Computed values

ZnKP (P6₃/mmc) by hybrid DFT (HSE06) -> volume of the unit cell 148.1 Å³, number of formula units Z 2
Hf₂SiSn (P2₁/m) by PET-MAD-S 1.6 (machine-learned potential) -> unit-cell volume 157.7 Å³, number of formula units Z 2, volume per atom 19.72 Å³
GaCo₄Mn₃ (P4/mmm) by DFT (r2SCAN) -> volume of the unit cell 91.44 Å³, number of atoms in the cell 8, volume per atom 11.43 Å³
In₂GaPBi₂ (F222) by SevenNet-l3i5 (machine-learned potential) -> volume of the conventional unit cell (24 atoms) 794.7 Å³
Sn3PbS4 (Pm-3m) by DFT-LDA -> volume of the unit cell (8 atoms) 188.7 Å³
scandium(II) iodide (P3̄m1) by DFT (PBEsol) -> cell volume (Z = 1) 96.51 Å³
GaAlOs₄O₈ (F4̄3m) by PET-OMat-S (machine-learned potential) -> unit cell volume 659.9 Å³, number of formula units Z 4, volume per atom 11.78 Å³
Ti₂LuN₂ (Immm) by DFT (r2SCAN) -> volume of the unit cell (10 atoms) 131.1 Å³